Zr6CuGa (Pm-3) / TM / unit cell volume: 160.2 Å³ / number of atoms in the cell: 8
CaCrO2 (P4/mmm) / PET-OMat-S (machine-learned potential) / volume of the conventional unit cell: 51.89 Å³ / number of formula units Z: 1